crystal; space group; case; theory; remark; result
CuDyPbSe3; Pnma; -; r2SCAN; -; "phonon cutoff frequency 202 cm⁻¹; centroid of the phonon DOS 110 cm⁻¹; Debye temperature θ_D from the average phonon frequency 211 K; widest gap in the phonon density of states 0 cm⁻¹; zero-point energy correction 20.4 meV/atom; c_V(298 K) 0.217 J/g·K"
In11YN12; P3m1; -; r2SCAN+rVV10; -; E_f -0.28 eV per atom
AuNi/a-HfO2; -; -; r2SCAN with HSE06 band edges; "a learned potential made the glass; doubtful"; hole Schottky barrier 3.263 eV
PtY4AsSe2; P2/m; -; r2SCAN; -; "4d-projected electron count per Y site in the occupied bands 2.0; Y 4d-band center vs. E_F (occupied states) -3.12 eV; 5d-projected electron count per Pt site in the occupied bands 9.0; Pt 5d-band center vs. E_F (occupied states) -3.66 eV; 4s-projected electron count per As site in the occupied bands 1.5; As 4s-band center vs. E_F (occupied states) -11.17 eV"
Ga2In3Ca2; C2/m; -; r2SCAN; -; ρλ along the worst axis 21.4 ×10⁻¹⁶ Ω m²
SnLa2O5 (100) surface; Pnma; top layer 2 O, then LaSnO, from the bulk band edges; r2SCAN; -; surface IP 5.26 eV
NaKCs2OAt2; Immm; -; PET-MAD-S 1.6 (machine-learned potential); -; atomic volume 41.0 A^3/atom
tetragonal perovskite barium titanium oxide; -; Ni_Ti; r2SCAN with HSE06 band edges; "further charges may be stable; By its imaginary polar vibration the perfect crystal would distort at 0 K, and these numbers are for the undistorted form"; "E(0/2-) - E_VBM 0.97 eV; E_CBM - E(0/2-) 2.34 eV"
NbW5Ta6; Immm; -0.5% biaxial strain in the (001) plane; LDA; -; DOS within ~0.4 eV of E_F 0.858 states/eV per atom
SnSe2(0001) (P-3m1)/Ba2ZnSb2(110) (Ibam) heterostructure; -; -; r2SCAN+rVV10 with HSE06 band edges; -; "hole barrier from the film into the substrate -1.04 eV; electron barrier from the substrate into the film -0.38 eV"
SnAu2Ag2; P4/mbm; -; r2SCAN; -; "interband part of Im ε(ω) at a photon energy of 0.5 eV 108; interband part of Im ε(ω) at a photon energy of 0.75 eV 86; interband part of Im ε(ω) at a photon energy of 1 eV 71; interband part of Im ε(ω) at a photon energy of 1.25 eV 34; interband part of Im ε(ω) at a photon energy of 1.5 eV 20; interband part of Im ε(ω) at a photon energy of 2 eV 12"
Li4TeO5; I4/m; -; r2SCAN; -; "density ρ 4.27 g/cm^3; E_hull (compound itself excluded from the hull) 21 meV/atom; energy of cohesion 4.16 eV per atom"
HgLi2SiS2Se2; C2; -; PBEsol; -; atomic volume 21.8 A^3/atom
amorphous Si2N2O; -; interstitial Ni; HSE06; "this method failed its lab check in oxides; a learned potential made the glass"; "standard deviation over sites of the +2/+1 transition level above the valence band edge 0.26 eV; standard deviation over sites of the +1/0 transition level above the valence band edge 0.51 eV"
HfMn2Te4; C2/m; -; r2SCAN+rVV10; -; "B/G 1.81; speed of longitudinal sound waves 3.39 km/s; transverse speed of sound 1.91 km/s; average sound velocity 2.13 km/s; θ_D 211 K; κ_L,min 0.45 W/mK"
MnSbO; P4/nmm; -; r2SCAN+rVV10; "has imaginary modes; without LO-TO splitting"; highest phonon wavenumber at q = 0 (without LO–TO splitting) 535 cm⁻¹
Rb2NaLiYb4I12; C2/m; -; r2SCAN+rVV10; -; "density ρ 4.77 g/cm^3; E_hull (compound itself excluded from the hull) 33 meV/atom; energy of cohesion 3.19 eV per atom"
tetragonal AGS; -; -; HSE06; -; minimum optical phonon frequency ω_min at the Γ point (imaginary modes negative) 40.36 cm⁻¹
CaZr0.75Ti0.25O3/YScO3 on SrTiO3(001); -; -; a dielectric-dependent hybrid with spin–orbit coupling; -; "hole barrier from the first layer into the second layer -0.286 eV; calculated band gap E_g of the first layer 5.051 eV; calculated band gap E_g of the second layer 6.835 eV"
Mg6Ga12Sn; R-3; -; r2SCAN; -; "V_zz at the Mg nucleus -0.47 ×10²¹ V/m²; EFG asymmetry parameter η at the Mg site 0.96; Mg quadrupolar coupling constant C_Q (absolute value) 2.24 MHz; highest-frequency Mg NQR line 0.597 MHz; V_zz at the Sn nucleus -2.72 ×10²¹ V/m²; EFG asymmetry parameter η at the Sn site 0.00"
GaRu2Mg2; P4/mbm; -; r2SCAN; -; "ω_p 3.18 eV; square root of the mean-square Fermi velocity 3.37 ×10⁵ m/s; electrical resistivity times electron MFP 19.7 ×10⁻¹⁶ Ω m²; minimum unscreened plasma frequency 2.86 eV; maximum plasma frequency 3.75 eV; ρ_0λ along the best axis 14.8 ×10⁻¹⁶ Ω m²"
CrHo3B7 (010) surface; Cmcm; top layer 2 B, then Ho; r2SCAN; -; E_vac − E_F 3.32 eV
amorphous germanium-antimony-tellurium-selenium (24 at.% Ge, 28 at.% Sb, 23 at.% Te and 25 at.% Se); -; -; r2SCAN+rVV10; "a learned potential made the glass; this method failed its lab check; its conductivities tend to be low"; "AF thermal conductivity at 100 K 0.146 W/mK; AF thermal conductivity at 150 K 0.153 W/mK; AF thermal conductivity at 200 K 0.156 W/mK; AF thermal conductivity at 250 K 0.157 W/mK; AF thermal conductivity at 400 K 0.158 W/mK; AF thermal conductivity at 500 K 0.159 W/mK"
ZnLiRbS2; C2/c; -; r2SCAN; -; "minimum optical phonon frequency ω_min at the Γ point (imaginary modes negative) 40.48 cm⁻¹; ε_∞ (isotropic average) 4.011; n_avg (long-wavelength limit, mean over directions) 2.003"
ordered Sc0.4In0.4Ga0.2N; R-3m; -; PBEsol; doubtful; "isotropic average of the lattice thermal conductivity tensor at 300 K 6.035 W/mK; basal-plane (⊥ c) lattice thermal conductivity at T = 300 K 6.952 W/mK; lattice thermal conductivity κ_L along c at 300 K 4.201 W/mK; direction-averaged lattice contribution to the thermal conductivity at 300 K with every element isotopically pure 6.052 W/mK"
Mg2CdZn2Te5; I-4m2; -; HSE06; without LO-TO splitting; highest phonon wavenumber at q = 0 (without LO–TO splitting) 295 cm⁻¹
Cs2RbZnF6; Fm-3m; -; r2SCAN; -; "average QTAIM charge of Cs 0.92 e; average QTAIM charge of Rb 0.91 e; average QTAIM charge of Zn 1.70 e; average QTAIM charge of F -0.74 e"
ScCe2K3S6; C2/m; -; r2SCAN+rVV10 shifted to the HSE06 gap; -; "refractive index at 589 nm normal to the ab plane 2.01; refractive index along the b axis at 589 nm 2.15; refractive index for 589 nm light polarised parallel to the a-axis 2.15"
RbAsO2 (rubidium metaarsenite); Pbcm; electron carriers; HSE06 with spin–orbit coupling; -; "S (900 K, doping 1e+18 cm⁻³) -824 uV/K; S (900 K, doping 1e+19 cm⁻³) -625 uV/K; S (900 K, doping 1e+20 cm⁻³) -427 uV/K; S (900 K, doping 1e+21 cm⁻³) -229 uV/K"
Ni2ZrMg; Fm-3m; -; r2SCAN; -; DOS within ~0.4 eV of E_F 0.700 states/eV per atom
La2BiTe; Cmme; -0.75% biaxial strain in the (001) plane; HSE06; -; "DOS within ~0.4 eV of E_F 0.399 states/eV per atom; strain energy E_s 1.301 meV/atom; mean in-plane stress σ_∥ (positive = tensile) -0.781 GPa"
NbTiAlO6; P4_2nm; -; HSE06; -; calculated E_gap 3.58 eV